Sn3InSr (space group Pnma, orthorhombic) | r2SCAN | Sr 4d partial density of states at the Fermi level per eV per Sr atom 0.30 | In 5s partial density of states at the Fermi level per eV per In atom 0.16 | In 5p partial density of states at the Fermi level per eV per In atom 0.24 | Sn 5s partial density of states at the Fermi level per eV per Sn atom 0.10 | Sn 5p partial density of states at the Fermi level per eV per Sn atom 0.44
AlAu2BaSe4 (space group I222, orthorhombic) | r2SCAN+rVV10 | magnitude of the Al quadrupole coupling constant 0.966 MHz | maximum aluminum nuclear quadrupole resonance (NQR) frequency 0.265 MHz | principal EFG component V_zz at the Se site -25.4 ×10²¹ V/m² | Se quadrupolar asymmetry parameter η_Q 0.96
PdV2Ta3 (space group Cmmm, orthorhombic) | SCAN | density of electronic states g(E) within roughly 0.4 eV on either side of the Fermi level 0.949 states/eV per atom
C13H14Cl2N2O2RuS (space group P-1) | r2SCAN+rVV10 | ⟨V_Bader⟩(N) 11.7 Å³ | ⟨V_Bader⟩(H) 6.2 Å³ | ⟨V_Bader⟩(Ru) 12.2 Å³ | ⟨V_Bader⟩(C) 11.0 Å³ | ⟨V_Bader⟩(O) 15.4 Å³ | ⟨V_Bader⟩(S) 15.2 Å³